Calculated properties

CuAlSe2(101)/HfSe2(0001) stack | r2SCAN+rVV10 with HSE06 band edges | ΔEv (CuAlSe2 relative to HfSe2): -0.149 eV | ΔEc (CuAlSe2 relative to HfSe2): 1.16 eV
P3121 GeO2(10-10) on P21/m ZrSe3(001) | r2SCAN+rVV10 with HSE06 band edges | ΔEv (GeO2 relative to ZrSe3): -4.02 eV | ΔEc (GeO2 relative to ZrSe3): 0.470 eV
TiO2(101) [I41/amd]/Ta3N5(001) stack, lattice match 2 | r2SCAN+rVV10 with HSE06 band edges | ΔEv (TiO2 relative to Ta3N5): -2.19 eV | ΔEc (TiO2 relative to Ta3N5): -0.834 eV
Pm-3m ScF3(100) on Pnma CaSnO3(010) | r2SCAN+rVV10 with HSE06 band edges | ΔEv (ScF3 relative to CaSnO3): -2.34 eV | ΔEc (ScF3 relative to CaSnO3): 2.24 eV
CaTe(100)/YF3(010) stack | r2SCAN+rVV10 with HSE06 band edges | ΔEv (CaTe relative to YF3): 6.06 eV | ΔEc (CaTe relative to YF3): -2.23 eV
AlPO4(0001)/rhombohedral Al2O3(0001) stack | r2SCAN+rVV10 with HSE06 band edges | ΔEv (AlPO4 relative to Al2O3): -0.932 eV | ΔEc (AlPO4 relative to Al2O3): -1.29 eV
KAgO(101)/MgPdF6(01-12) stack | r2SCAN+rVV10 with HSE06 band edges | ΔEv (KAgO relative to MgPdF6): 2.74 eV | ΔEc (KAgO relative to MgPdF6): 1.47 eV
Bi2Te2Se(0001)/Ga4GeO8(20-1) stack | r2SCAN+rVV10 with HSE06 band edges | ΔEv (Bi2Te2Se relative to Ga4GeO8): 4.18 eV
F-43m SiC(110) on I4/mmm Ba2PbO4(110), fit 2 | r2SCAN+rVV10 with HSE06 band edges | ΔEv (SiC relative to Ba2PbO4): 0.679 eV | ΔEc (SiC relative to Ba2PbO4): 0.493 eV
I-42d CuInTe2(001) on F-43m CuI(100), fit 2 | r2SCAN+rVV10 with HSE06 band edges (remark: not checked against measurements) | ΔEv (CuInTe2 relative to CuI): 0.19 eV | ΔEc (CuInTe2 relative to CuI): -1.53 eV
P63mc BeO(11-20) on P212121 As2O5(110) | r2SCAN+rVV10 with HSE06 band edges | ΔEv (BeO relative to As2O5): -0.102 eV | ΔEc (BeO relative to As2O5): 5.70 eV
Al5C3N(0001)/hexagonal CdSe(0001)A stack | r2SCAN+rVV10 with HSE06 band edges | ΔEv (Al5C3N relative to CdSe): 0.194 eV | ΔEc (Al5C3N relative to CdSe): 1.04 eV
BaWO4(101)/ScPO4(100) stack | r2SCAN+rVV10 with HSE06 band edges | ΔEv (BaWO4 relative to ScPO4): -0.26 eV | ΔEc (BaWO4 relative to ScPO4): -0.75 eV
monoclinic Al2O3(100)/SiGe(110) stack | r2SCAN+rVV10 with HSE06 band edges | ΔEv (Al2O3 relative to SiGe): -3.60 eV | ΔEc (Al2O3 relative to SiGe): 2.03 eV
P-3m1 CaO2H2(0001) on P4/nmm AcOCl(001) | r2SCAN+rVV10 with HSE06 band edges | ΔEv (CaO2H2 relative to AcOCl): 1.48 eV | ΔEc (CaO2H2 relative to AcOCl): 1.94 eV
ZnO(11-20)/CaNb2O6(100) stack | r2SCAN+rVV10 with HSE06 band edges | ΔEv (ZnO relative to CaNb2O6): 1.13 eV | ΔEc (ZnO relative to CaNb2O6): -1.63 eV
Cu2ZnSiS4(010)/Pr2O2S(0001) stack | r2SCAN+rVV10 with HSE06 band edges (remark: 4f levels left out) | ΔEv (Cu2ZnSiS4 relative to Pr2O2S): 0.729 eV | ΔEc (Cu2ZnSiS4 relative to Pr2O2S): -0.447 eV
Fm-3m BaF2(110) on Pmc21 ScAlN2(110) [wurtzite (10-10)] | r2SCAN+rVV10 with HSE06 band edges | ΔEv (BaF2 relative to ScAlN2): -4.26 eV | ΔEc (BaF2 relative to ScAlN2): 0.366 eV
hexagonal Si3N4(0001)/YOF(0001) stack | r2SCAN+rVV10 with HSE06 band edges | ΔEv (Si3N4 relative to YOF): 2.64 eV | ΔEc (Si3N4 relative to YOF): 1.78 eV
InSe(0001) [P-6m2]/Bi2Se3(0001) stack | r2SCAN+rVV10 with HSE06 band edges | ΔEv (InSe relative to Bi2Se3): 0.144 eV | ΔEc (InSe relative to Bi2Se3): 1.02 eV
BaAu2O4(112)/Ca3AsN(100) stack | r2SCAN+rVV10 with HSE06 band edges | ΔEv (BaAu2O4 relative to Ca3AsN): -1.36 eV | ΔEc (BaAu2O4 relative to Ca3AsN): 0.01 eV
RbYS2(0001)/NaHoS2(0001) stack | r2SCAN+rVV10 with HSE06 band edges (remark: 4f levels left out) | ΔEv (RbYS2 relative to NaHoS2): -0.09 eV | ΔEc (RbYS2 relative to NaHoS2): 0.02 eV
CdO(100)/SnO2(110) stack | r2SCAN+rVV10 with HSE06 band edges | ΔEv (CdO relative to SnO2): 0.258 eV | ΔEc (CdO relative to SnO2): -1.72 eV
F-43m SiGe(110) on P-4m2 Ga2AsP(100) [zincblende (110)], fit 3 | r2SCAN+rVV10 with HSE06 band edges (remark: this method missed its lab check) | ΔEv (SiGe relative to Ga2AsP): 0.46 eV | ΔEc (SiGe relative to Ga2AsP): -0.30 eV
Pna21 ZnSiN2(100) on C2/m MgV2O6(001) | r2SCAN+rVV10 with HSE06 band edges | ΔEv (ZnSiN2 relative to MgV2O6): 1.17 eV | ΔEc (ZnSiN2 relative to MgV2O6): 2.07 eV
BaO2(001)/SnSb2Te4(0001) stack | r2SCAN+rVV10 with HSE06 band edges | ΔEv (BaO2 relative to SnSb2Te4): -1.00 eV | ΔEc (BaO2 relative to SnSb2Te4): 2.64 eV
LaCuOSe(100)/OsAl2(110) stack | r2SCAN+rVV10 with HSE06 band edges | ΔEv (LaCuOSe relative to OsAl2): -0.76 eV | ΔEc (LaCuOSe relative to OsAl2): 0.83 eV
Ibam Na3AgO2(001) on Pm-3m SrTiO3(100) | r2SCAN+rVV10 with HSE06 band edges | ΔEv (Na3AgO2 relative to SrTiO3): 0.242 eV | ΔEc (Na3AgO2 relative to SrTiO3): -0.799 eV
I4/mmm Dy2O2Te(101) on P42/mnm TiO2(110) | r2SCAN+rVV10 with HSE06 band edges (remark: 4f levels left out) | ΔEv (Dy2O2Te relative to TiO2): 3.04 eV | ΔEc (Dy2O2Te relative to TiO2): 1.33 eV
KErS2(0001)/cubic HfO2(111) stack | r2SCAN+rVV10 with HSE06 band edges (remark: 4f levels left out) | ΔEv (KErS2 relative to HfO2): 4.75 eV | ΔEc (KErS2 relative to HfO2): 2.52 eV
Xe(100)/PbTe(100) stack | r2SCAN+rVV10 with HSE06 band edges | ΔEv (Xe relative to PbTe): -3.40 eV | ΔEc (Xe relative to PbTe): 3.18 eV
I4122 CdAs2(100) on F-43m GaAs(111)B | r2SCAN+rVV10 with HSE06 band edges | ΔEv (CdAs2 relative to GaAs): -0.385 eV | ΔEc (CdAs2 relative to GaAs): -0.781 eV